Simulation summary

hcp Fe in P63/mmc, +1.5% biaxial strain in the (11-20) plane, other dimensions held by PET-OMat-S (machine-learned potential) -> wavenumber of the lowest-lying optical phonon at the Brillouin zone centre (negative if imaginary) 211.2 cm⁻¹
TiNbZn2 in P4/mmm, +2% uniaxial strain along [100] by r²SCAN -> wavenumber of the lowest-lying optical phonon at the Brillouin zone centre (negative if imaginary) 145.9 cm⁻¹
zincblende HgTe, +2% uniaxial strain along [111], other dimensions held by rev-vdW-DF2 -> wavenumber of the lowest-lying optical phonon at the Brillouin zone centre (negative if imaginary) 97.92 cm⁻¹
monoclinic AuInTe4 in C2/m, -3% biaxial strain in the (001) plane by PET-OMat-S (machine-learned potential) -> wavenumber of the lowest-lying optical phonon at the Brillouin zone centre (negative if imaginary) 10.47 cm⁻¹